Formula; Space group; Method; Result
MnSb2O6; P-31m; r2SCAN+U; "average self-force constant of Mn 92 N/m; average self-force constant of Sb 602 N/m; average self-force constant of O 237 N/m"
Ba2 Mo1 O5; Pna21, No. 33; DFT-r2SCAN; "average self-force constant of Ba 99 N/m; average self-force constant of Mo 659 N/m; average self-force constant of O 188 N/m"
CaMnOSe; Cmc21; DFT-r2SCAN; "average self-force constant of Ca 97 N/m; average self-force constant of Mn 142 N/m; average self-force constant of O 158 N/m; average self-force constant of Se 96 N/m"
patrónite (VS4); -; r2SCAN+rVV10; "average self-force constant of V 291 N/m; average self-force constant of S 179 N/m"
Ca1 S4 Sr3; Cmmm, No. 65; r2SCAN+rVV10; "average self-force constant of Sr 94 N/m; average self-force constant of Ca 73 N/m; average self-force constant of S 85 N/m"
BaV10O15; Cmce; r2SCAN+U; "average self-force constant of Ba 65 N/m; average self-force constant of V 292 N/m; average self-force constant of O 206 N/m"
Rh2 S3; R-3c, No. 167; DFT-r2SCAN; "average self-force constant of Rh 264 N/m; average self-force constant of S 213 N/m"
A-type Lu2O3; P-3m1; DFT-r2SCAN; "average self-force constant of Lu 260 N/m; average self-force constant of O 186 N/m"
C2 Rh1 U2; I4/mmm, No. 139; DFT-r2SCAN; "average self-force constant of U 218 N/m; average self-force constant of Rh 120 N/m; average self-force constant of C 134 N/m"
Ga1 Li5 S4; P21/m, No. 11; DFT-r2SCAN; "average self-force constant of Li 40 N/m; average self-force constant of Ga 193 N/m; average self-force constant of S 112 N/m"
Al2 Mn1 O4; Imma, No. 74; r2SCAN+U; "average self-force constant of Mn 213 N/m; average self-force constant of Al 313 N/m; average self-force constant of O 243 N/m"
Sm4Si2O7S3; I41/amd; DFT-r2SCAN; "average self-force constant of Sm 173 N/m; average self-force constant of Si 726 N/m; average self-force constant of O 295 N/m; average self-force constant of S 106 N/m"
F6 Mg1 Ni1 Zn1; P-31c, No. 163; r2SCAN+U; "average self-force constant of Mg 203 N/m; average self-force constant of Zn 188 N/m; average self-force constant of Ni 204 N/m; average self-force constant of F 122 N/m"
Ba1 Ca2 Mg1 O8 Si2; P-3, No. 147; DFT-r2SCAN; "average self-force constant of Ba 113 N/m; average self-force constant of Ca 126 N/m; average self-force constant of Mg 177 N/m; average self-force constant of Si 746 N/m; average self-force constant of O 269 N/m"
Hf2 Mg3 N6 Zr1; C2/m, No. 12; DFT-r2SCAN; "average self-force constant of Mg 126 N/m; average self-force constant of Hf 319 N/m; average self-force constant of Zr 318 N/m; average self-force constant of N 215 N/m"
Lu2W3O12; Pbcn; DFT-r2SCAN; "average self-force constant of Lu 237 N/m; average self-force constant of W 1102 N/m; average self-force constant of O 286 N/m"
Na4 O5 U1; I4/m, No. 87; DFT-r2SCAN; "average self-force constant of Na 68 N/m; average self-force constant of U 661 N/m; average self-force constant of O 152 N/m"
As2 Ca3 P1; P-62m, No. 189; r2SCAN+rVV10; "average self-force constant of Ca 85 N/m; average self-force constant of As 101 N/m; average self-force constant of P 117 N/m"
Ag4Bi2O5; Pnna; DFT-r2SCAN; "average self-force constant of Ag 114 N/m; average self-force constant of Bi 230 N/m; average self-force constant of O 151 N/m"
Ca1 F6 In1 V1; P312, No. 149; r2SCAN+U; "average self-force constant of Ca 153 N/m; average self-force constant of In 24 N/m; average self-force constant of V 399 N/m; average self-force constant of F 93 N/m"
Na2MnTiS4; P2/m; DFT-r2SCAN; "average self-force constant of Na 40 N/m; average self-force constant of Mn 85 N/m; average self-force constant of Ti 103 N/m; average self-force constant of S 100 N/m"
C1 Cr2 Ga1; P63/mmc, No. 194; DFT-r2SCAN; "average self-force constant of Cr 232 N/m; average self-force constant of Ga 93 N/m; average self-force constant of C 284 N/m"
Fe1 N3 Sr3; Cmcm, No. 63; DFT-r2SCAN; "average self-force constant of Sr 105 N/m; average self-force constant of Fe 328 N/m; average self-force constant of N 147 N/m"
CaNi2TeO6; R3; r2SCAN+U; "average self-force constant of Ca 161 N/m; average self-force constant of Ni 186 N/m; average self-force constant of Te 708 N/m; average self-force constant of O 222 N/m"